First-principles data

| Formula | Space group | System | Theory | Remark | Surface energy [J/m²] |
|---|---|---|---|---|---|
| zinc-blende GeSi(210) surface | - | - | DFT (r2SCAN) | - | 1.41 |
| L12 Rh3Ta(111) surface | - | d_slab = 4.4 Å | DFT (r2SCAN) | - | 2.48 |
| tetragonal Au2CaGe2(103) surface | I4/mmm, tetragonal | terminated by Au over Ge | DFT (r2SCAN) | - | 0.59 |
| hexagonal AgKF2(20-21) surface | P6_3/mmc, hexagonal | - | DFT (r2SCAN) | - | 0.32 |
| tetragonal Bi4CuAu5(110) surface | I4, tetragonal | d_slab = 18.2 Å | DFT (LDA) | doubtful: it includes the strain energy of another functional's geometry | 0.80 |
| Sr3LaP3 | P213 | (210) surface, ending in SrLa over P | r²SCAN+rVV10 | - | 1.05 |
| hexagonal aluminum monosulfide (AlS) | P-62c, hexagonal | (0001)-oriented surface | r²SCAN+rVV10 | - | 0.10 |
| CaAuSb | P63mc | (0001) surface | DFT (r2SCAN) | - | 0.75 |
| cubic IrFeRuSi(110) surface | F-43m, cubic | d_slab = 6.2 Å | DFT (r2SCAN) | - | 2.07 |
| tetragonal CuCo4Ti5(101) surface | P4/mmm, tetragonal | d_slab = 11.5 Å | EAM (force field) | - | 1.89 |
| rhombohedral Ta9C5(0001) surface | R-3m, rhombohedral | - | DFT (PBEsol) | - | 3.11 |
| rhombohedral Nb3PaO6(10-11) surface | R-3, rhombohedral | - | DFT (r2SCAN) | - | 0.88 |